{"formula": "CaLaCrMoO6", "sg": "No. 7", "xc": "r2SCAN+U", "unit cell volume (20 atoms) [Å³]": 239.4}
{"formula": "Sc2Mg7", "sg": "No. 162", "xc": "DFT-r2SCAN", "unit cell volume [Å³]": 209.4, "number of atoms in the cell": 9}
{"formula": "CTGS (CTGS)", "xc": "SCAN", "volume of the conventional unit cell (23 atoms) [Å³]": 281.3, "volume per atom [Å³]": 12.23}
{"formula": "Li3Sc2HfS6", "sg": "No. 12", "xc": "DFT-r2SCAN", "conventional cell volume [Å³]": 424.3, "number of atoms in the cell": 24}
{"formula": "anti-CdI2-type dititanium oxide", "xc": "GFN1-xTB (tight binding)", "unit cell volume (Z = 1) [Å³]": 37.67}
{"formula": "Tl2TeCl4I2", "sg": "No. 87", "xc": "sX-LDA", "volume of the unit cell [Å³]": 554.1, "number of atoms in the cell": 18, "volume per atom [Å³]": 30.79}
{"formula": "CrO(PO4)", "sg": "No. 85", "xc": "DFT-r2SCAN", "unit cell volume [Å³]": 161.4, "number of atoms in the cell": 14}
{"formula": "Zr2InC MAX phase", "sg": "No. 194", "xc": "r2SCAN+rVV10", "unit cell volume [Å³]": 145.9, "number of atoms in the cell": 8}